With r²SCAN+rVV10, we obtain for Fm-3m Ca(111) on P-3m1 MgBr2(0001) a minimum distance across the interface d_min of 3.48 Å and an interface dipole potential step ΔV of 0.894 eV.

With optB86b-vdW, we obtain for IrNi2ZnB (iridium nickel zinc boride) [P4/mmm, No. 123] an electronic density of states near the Fermi level (within about 0.2 eV) of 0.255 states/eV per atom.

Calculations on the Y-Sc-Rh compound YSc5Rh4 [P4/mmm, No. 123] with DFT (r2SCAN) yield a DOS(E_F) of 0.68 per eV per atom.

Calculations on CsRbSnSe3 (cesium rubidium tin selenide) [C2/m, No. 12] with r²SCAN+rVV10 yield an energy above the convex hull of 0.0 meV atom⁻¹, a cohesive energy (E_coh) of 3.29 eV/atom, a crystallographic density D_x of 4.24 g/cm3 and a formation energy per atom including spin-orbit coupling of -1.088 eV/atom.

Calculations on silicon monotelluride [C2, No. 5] with r²SCAN+rVV10 yield an energy above the convex hull of 112 meV atom⁻¹, a cohesive energy (E_coh) of 3.63 eV/atom, a crystallographic density D_x of 4.19 g/cm3 and a formation energy per atom including spin-orbit coupling of 0.036 eV/atom.

Calculations on melt-quenched amorphous B22Si10.2Al5.7O62 with r²SCAN with HSE06's shift (remark: a learned potential made the glass) yield a computed E_g (Tauc) of 7.456 eV and a real part of the refractive index at 633 nm of 1.494.

Calculations on VIr3 [Pm-3m] with DFT (r2SCAN) yield a phonon energy at which the cumulative resistivity at 77 K reaches 50% of its total of 18 meV.

Calculations on a substitutionally disordered alloy of SnxCr1−xSe2 (x = 0.952) [P-3m1, No. 164] with r²SCAN+rVV10 yield a mean absolute spin magnetic moment within Cr atomic spheres of 2.86 Bohr magnetons.

Calculations on PdTeO3 [P2_1/m, No. 11] with r²SCAN+rVV10 yield an energy above the convex hull of 70 meV atom⁻¹, a cohesive energy (E_coh) of 3.95 eV/atom, a crystallographic density D_x of 6.19 g/cm3 and a formation energy per atom including spin-orbit coupling of -0.838 eV/atom.

With hybrid DFT (HSE06), we obtain for Ta12O33As [C2, No. 5] a computed E_g (one spin channel) of 4.24 eV.

Calculations on Cs2Se3 (cesium selenide) [Cmc2_1, No. 36] with r²SCAN+rVV10 yield an isochoric specific heat capacity (298 K) of 0.242 kJ/(kg K).

With r²SCAN+U+rVV10, we obtain for WCsH2Cl8 [P-1, No. 2] a magnetic moment of 0.00 Bohr magnetons per atom.